Computed values

Mo2Rh6Pt intermetallic (Fmmm, #69)
functional: r2SCAN meta-GGA
nearest neighbours (Mo–Rh): 2.67 Å
nearest neighbours (Rh–Pt): 2.70 Å

Zr2CoGa8 (P4/mmm)
functional: r2SCAN meta-GGA
nearest neighbours (Co–Ga): 2.42 Å
nearest neighbours (Ga–Ga): 2.56 Å
nearest neighbours (Zr–Ga): 2.88 Å

F2Fe2OSe2Sr2 (I4/mmm, #139)
functional: r2SCAN meta-GGA
nearest neighbours (Fe–O): 2.03 Å
nearest neighbours (Sr–F): 2.48 Å
nearest neighbours (Fe–Se): 2.71 Å

TiNbPd (P-3m1)
functional: r2SCAN meta-GGA
nearest neighbours (Ti–Pd): 2.68 Å
nearest neighbours (Ti–Nb): 2.71 Å

SnH5C2PO3 (Cc, #9)
functional: r²SCAN+rVV10
nearest neighbours (H–C): 1.09 Å
nearest neighbours (P–O): 1.53 Å
nearest neighbours (Sn–O): 2.10 Å

Na4Au2BiAs (Amm2)
functional: r2SCAN meta-GGA
nearest neighbours (Au–As): 2.51 Å
nearest neighbours (Au–Bi): 2.77 Å
nearest neighbours (Na–As): 3.07 Å
nearest neighbours (Na–Bi): 3.12 Å

strontium actinium gallium sulfide (SrAcGaS4) (P21/m, #11)
functional: r²SCAN+rVV10
nearest neighbours (Ga–S): 2.24 Å
nearest neighbours (Ac–S): 2.96 Å
nearest neighbours (Sr–S): 2.97 Å

lead zirconium titanium oxide (Pb3ZrTi2O9) (Pmm2, #25)
functional: r2SCAN meta-GGA
nearest neighbours (Ti–O): 1.74 Å
nearest neighbours (Zr–O): 1.95 Å
nearest neighbours (Pb–O): 2.47 Å

scandium ruthenium silicide (Sc3Ru2Si3) (Cmcm, #63)
functional: r2SCAN meta-GGA
nearest neighbours (Ru–Si): 2.34 Å
nearest neighbours (Sc–Si): 2.77 Å

nickel gallium arsenide (Ni5GaAs2) (Immm, #71)
functional: r2SCAN meta-GGA
nearest neighbours (Ni–As): 2.31 Å
nearest neighbours (Ni–Ga): 2.51 Å

clinocervantite (antimony tetroxide)
functional: r2SCAN meta-GGA
nearest neighbours (Sb–O): 1.97 Å

lanthanum nickel germanide (LaNi2Ge2) (I4/mmm, #139)
functional: r2SCAN meta-GGA
nearest neighbours (Ni–Ge): 2.37 Å
nearest neighbours (La–Ni): 3.24 Å

MnRh5 intermetallic (Cmmm, #65)
functional: r2SCAN meta-GGA
nearest neighbours (Mn–Rh): 2.68 Å
nearest neighbours (Rh–Rh): 2.68 Å

Pb2FePuO8 (Cmmm)
functional: r2SCAN meta-GGA
nearest neighbours (Fe–O): 2.03 Å
nearest neighbours (Pu–O): 2.12 Å
nearest neighbours (Pb–O): 2.16 Å

C8H14N2O2 (P-1)
functional: r²SCAN+rVV10
nearest neighbours (C–H): 1.08 Å
nearest neighbours (C–O): 1.23 Å
nearest neighbours (O–N): 1.26 Å
nearest neighbours (C–N): 1.31 Å

bromosodalite (Al3BrNa4O12Si3)
functional: r2SCAN meta-GGA
nearest neighbours (Si–O): 1.62 Å
nearest neighbours (Al–O): 1.74 Å
nearest neighbours (Na–O): 2.33 Å
nearest neighbours (Na–Br): 2.87 Å

Hf2NbMn9 intermetallic (R-3m, #166)
functional: r2SCAN meta-GGA
nearest neighbours (Mn–Mn): 2.48 Å
nearest neighbours (Hf–Mn): 2.88 Å
nearest neighbours (Nb–Mn): 2.95 Å

lanthanum magnesium antimonide (La2MgSb2) (P4/mbm, #127)
functional: r²SCAN+rVV10
nearest neighbours (La–Sb): 3.14 Å
nearest neighbours (Mg–Sb): 3.14 Å

niobium nickel aluminum nitride (Nb3NiAl2N) (Fd-3m, #227)
functional: r2SCAN meta-GGA
nearest neighbours (Nb–N): 2.16 Å
nearest neighbours (Ni–Al): 2.49 Å

sodium neptunium chloride (Na2NpCl5) (Cmcm, #63)
functional: r²SCAN+rVV10
nearest neighbours (Np–Cl): 2.67 Å
nearest neighbours (Na–Cl): 2.71 Å

AgZnCo2F8 (Cmmm)
functional: r²SCAN+U
nearest neighbours (Co–F): 1.98 Å
nearest neighbours (Zn–F): 2.02 Å
nearest neighbours (Ag–F): 2.10 Å

CaPtAs2 (P2/m)
functional: r2SCAN meta-GGA
nearest neighbours (Pt–As): 2.49 Å
nearest neighbours (Ca–As): 2.94 Å

lanthanum titanium oxide (LaTi2O5) (Pmmn, #59)
functional: r2SCAN meta-GGA
nearest neighbours (Ti–O): 1.76 Å
nearest neighbours (La–O): 2.46 Å

MgZn4Ga5 intermetallic (C2/m, #12)
functional: r2SCAN meta-GGA
nearest neighbours (Zn–Ga): 2.47 Å
nearest neighbours (Mg–Zn): 3.01 Å